Calculated properties

Compound & Space group & Method & Result \\
\hline
PrBi & Fm-3m & r2SCAN+rVV10 & interband ε2 (3 eV) 13; interband ε2 (5 eV) 9.3 \\
Mo$_{4}$Nb$_{4}$W$_{3}$ & C2/m & r2SCAN meta-GGA & interband ε2 (0.5 eV) 62; interband ε2 (0.75 eV) 42; interband ε2 (1 eV) 37; interband ε2 (1.25 eV) 35; interband ε2 (1.5 eV) 31; interband ε2 (2 eV) 25 \\
P$_{2}$Pd$_{4}$Sr & Cmmm & r2SCAN meta-GGA & interband ε2 (0.5 eV) 68; interband ε2 (0.75 eV) 51; interband ε2 (1 eV) 31; interband ε2 (1.25 eV) 25; interband ε2 (1.5 eV) 16; interband ε2 (2 eV) 14 \\
Ca$_{3}$LaSi$_{8}$ & P$\bar{4}$m2 & r2SCAN meta-GGA & interband ε2 (3 eV) 12; interband ε2 (5 eV) 8.5 \\
Hf$_{2}$MgZn$_{2}$ & P4/mbm & r2SCAN meta-GGA & interband ε2 (3 eV) 9.9; interband ε2 (5 eV) 6.2 \\
AuDyNi$_{4}$ & F$\bar{4}$3m & r2SCAN meta-GGA & interband ε2 (0.5 eV) 63; interband ε2 (0.75 eV) 47; interband ε2 (1 eV) 51; interband ε2 (1.25 eV) 41; interband ε2 (1.5 eV) 39; interband ε2 (2 eV) 24 \\
AuSc$_{6}$Zn$_{5}$ & Cmmm & r2SCAN meta-GGA & interband ε2 (3 eV) 11; interband ε2 (5 eV) 7.0 \\
PPt$_{5}$Zn & P4/mmm & r2SCAN meta-GGA & interband ε2 (3 eV) 14; interband ε2 (5 eV) 6.4 \\